crystal & space group & system & functional & RPA adsorption energy of CO [eV] \\
\hline
Ti8N5 (titanium nitride) & P-4m2 & (001) surface & RPA, on RPBE's structures & -2.96 \\